Within r2SCAN+U, scheelite-type GeO4U is found to have a shortest Ge–O bond length of 1.77 angstrom and a shortest U–O bond length of 2.32 angstrom.
BaFe3Sn6 (space group Cmcm) was studied in DFT (r2SCAN), where its shortest Fe–Sn bond length equals 2.56 angstrom, its NN Fe–Fe separation equals 2.57 angstrom and its shortest Ba–Sn bond length equals 3.50 angstrom.
Ce3Na4PbS8 (space group No. 166) was studied in DFT (r2SCAN), where its shortest Ce–S bond length equals 2.81 angstrom, its shortest Na–S bond length equals 2.89 angstrom and its shortest Pb–S bond length equals 2.94 angstrom.
B2Co5Zr3 (space group No. 127) was studied in DFT (r2SCAN), where its shortest Co–B bond length equals 2.10 angstrom, its shortest Zr–B bond length equals 2.65 angstrom and its shortest Zr–Co bond length equals 2.66 angstrom.
Ge6NbZr2 (space group No. 21) was studied in DFT (r2SCAN), where its NN Ge–Ge separation equals 2.71 angstrom, its shortest Nb–Ge bond length equals 2.72 angstrom and its shortest Zr–Ge bond length equals 2.75 angstrom.
Within DFT (r2SCAN), CrFeMnSe4 (space group No. 91) is found to have a shortest Mn–Se bond length of 2.46 angstrom, a shortest Cr–Se bond length of 2.55 angstrom and a shortest Fe–Se bond length of 2.57 angstrom.
O4TeZn (space group No. 13) was studied in DFT (r2SCAN), where its shortest Te–O bond length equals 1.85 angstrom and its shortest Zn–O bond length equals 2.00 angstrom.
FeH8Li6 (space group No. 225) was studied in DFT (r2SCAN), where its shortest Fe–H bond length equals 1.64 angstrom and its shortest Li–H bond length equals 1.95 angstrom.